When barium titanium iridium oxide (Ba2TiIrO6) in Fm-3m, No. 225 is calculated with DFT (r2SCAN), the hull distance is 10 meV/atom, the cohesive energy Ec is 5.92 eV atom⁻¹, the density of states at the Fermi level is 0.32 per eV per atom, the bare linear specific-heat coefficient γb is 7.4 mJ/(mol K²), the ρ is 7.91 g/cm³ and the spin-orbit-corrected formation energy per atom is -2.643 eV atom⁻¹.

We ran DFT (r2SCAN) on CaCu2GeSi in I4mm, No. 107 and found that its hull distance is 1 meV/atom, its cohesive energy Ec is 4.11 eV atom⁻¹, its density of states at the Fermi level is 0.29 per eV per atom, its bare linear specific-heat coefficient γb is 3.45 mJ/(mol K²) and its ρ is 5.35 g/cm³.